According to MACE-MPA-0 (machine-learned potential), Heusler MnNi2Sb (Fm-3m) has a volume of the conventional unit cell (Z = 4) of 225.8 Å³. At the r2SCAN level, Nb4AuInC2 (P-6m2) shows a volume of the conventional unit cell of 123.0 Å³ and a number of atoms in the cell of 8. At the r2SCAN level, Cu3AsSe3S (Cm) shows a volume of the conventional unit cell of 328.2 Å³ and a number of formula units Z of 2. At the PET-MAD-S 1.6+D3(BJ) (machine-learned potential) level, Rb4B4Se5S7 (P1) shows a volume of the conventional unit cell of 478.1 Å³, a number of formula units Z of 1 and a volume per atom of 23.91 Å³. At the r²SCAN+D4 level, Bi8Te3 (R-3m) shows a volume of the conventional unit cell (hexagonal axes, Z = 3) of 1170 Å³. According to r2SCAN, Li2Mn2GaTe5 (P2_1) has a volume of the conventional unit cell of 612.4 Å³ and a number of atoms in the cell of 20. According to r2SCAN, La4Pt2Bi (Cmcm) has a volume of the conventional unit cell (28 atoms) of 902.4 Å³ and a volume per atom of 32.23 Å³. According to r2SCAN, PaIr3 (Pm-3m) has a volume of the conventional unit cell of 67.08 Å³, a number of formula units Z of 1 and a volume per atom of 16.77 Å³. According to r2SCAN, Sc4Ir7Si6 (Im-3m) has a volume of the conventional unit cell of 516.1 Å³, a number of atoms in the cell of 34 and a volume per atom of 15.18 Å³. At the r2SCAN level, LaCuAl3 (I-4m2) shows a volume of the conventional unit cell of 199.2 Å³ and a number of formula units Z of 2. At the r2SCAN level, MgZrIrIn (F-43m) shows a volume of the conventional unit cell of 287.1 Å³, a number of formula units Z of 4 and a volume per atom of 17.94 Å³. At the PBEsol level, Ta2V2W3 (R-3m) shows a volume of the conventional unit cell (hexagonal axes) of 323.0 Å³, a number of formula units Z of 3 and a volume per atom of 15.38 Å³. At the r²SCAN+rVV10 level, BaSrCa2Te4 (P2/m) shows a volume of the conventional unit cell of 287.3 Å³ and a number of formula units Z of 1. According to r2SCAN, V3Mn (Pm-3n) has a volume of the conventional unit cell of 104.5 Å³ and a number of atoms in the cell of 8. At the PET-OMat-S (machine-learned potential) level, LaYRh6Ga4 (P6/mmm) shows a volume of the conventional unit cell (Z = 1) of 210.9 Å³ and a volume per atom of 17.57 Å³. At the MACE-MPA-0 (machine-learned potential) level, K2NaAg3C6 (C2/m) shows a volume of the conventional unit cell of 563.3 Å³ and a number of atoms in the cell of 24. According to HSEsol, Sn17Ge2 (P1) has a volume of the conventional unit cell (19 atoms) of 644.1 Å³. At the r2SCAN level, Cu3AlGeS5 (P1) shows a volume of the conventional unit cell (Z = 2) of 366.6 Å³ and a volume per atom of 18.33 Å³. At the r2SCAN level, SmNbO4 (P2_1/c) shows a volume of the conventional unit cell of 310.6 Å³ and a number of formula units Z of 4. According to SCAN, Sn2CuIn (P4/mmm) has a volume of the conventional unit cell (Z = 1) of 89.77 Å³ and a volume per atom of 22.44 Å³. At the PBEsol level, PdAgZnIn (F-43m) shows a volume of the conventional unit cell of 260.3 Å³, a number of atoms in the cell of 16 and a volume per atom of 16.27 Å³. According to EAM (force field), NiCu2 (I4/mmm) has a volume of the conventional unit cell (6 atoms) of 69.21 Å³. At the SevenNet-l3i5 (machine-learned potential) level, PbCo2F6 (P-31m) shows a volume of the conventional unit cell of 135.3 Å³ and a number of formula units Z of 1. According to PBEsol+D3, MgHg5S2Te4 (P3m1) has a volume of the conventional unit cell (Z = 1) of 353.7 Å³.